Computed values

Within B3LYP, beta-TaON (P21/c) is found to have a volume of the conventional unit cell of 130.8 Å³ and a number of atoms in the cell of 12.
dithallium sulfide (P-3m1) was studied in hybrid DFT (HSE06), where its unit cell volume equals 100.1 Å³ and its number of atoms in the cell equals 3.
Within DFT-PBEsol, Mg3HgO4 (P-6m2) is found to have a unit-cell volume of 103.7 Å³ and a number of formula units Z of 1.
Sc3CoC4 (Immm) was studied in PET-OMat-S (machine-learned potential), where its volume of the conventional unit cell equals 178.4 Å³ and its number of atoms in the cell equals 16.
BaMn3O4 (Cmmm) was studied in DFT-PBEsol, where its volume of the conventional unit cell equals 232.8 Å³ and its number of atoms in the cell equals 16.
In4PAs2Sb (R3m) was studied in vdW-DF-cx, where its volume of the unit cell (hexagonal axes) equals 717.6 Å³ and its number of formula units Z equals 3.
Within DFT (r2SCAN), copper(II) hexafluorotitanate (P-31c) is found to have a unit cell volume of 190.8 Å³, a number of atoms in the cell of 16 and a volume per atom of 11.92 Å³.
Within hybrid DFT (HSE06), Ca2LaYGa4Si4 (C2/m) is found to have a cell volume of 518.6 Å³ and a number of formula units Z of 2.
CaY2P (R-3m) was studied in optB88-vdW, where its unit cell volume (hexagonal axes, 12 atoms) equals 372.3 Å³ and its volume per atom equals 31.02 Å³.
Al4SbN3 (P2_1) was studied in hybrid DFT (HSE06), where its unit-cell volume equals 228.0 Å³, its number of formula units Z equals 2 and its volume per atom equals 14.25 Å³.
TaMo3S7Te (Cm) was studied in vdW-DF-cx, where its cell volume (Z = 2) equals 455.0 Å³.
Within DFT (r2SCAN), HfCo3BeB (P6/mmm) is found to have a volume of the unit cell of 126.4 Å³, a number of atoms in the cell of 12 and a volume per atom of 10.53 Å³.
Within WC, rubidium fluoride (P6_3/mmc) is found to have a unit cell volume of 107.6 Å³ and a number of atoms in the cell of 4.
NbV3Sn2C2 (P3m1) was studied in DFT (r2SCAN), where its cell volume V (8 atoms) equals 112.7 Å³.
Y4AlGa3O12 (P-1) was studied in HISS, where its conventional cell volume (20 atoms) equals 212.3 Å³.
Ba24Sr11AlO36 (Pm) was studied in r²SCAN0, where its unit cell volume (72 atoms) equals 1416 Å³.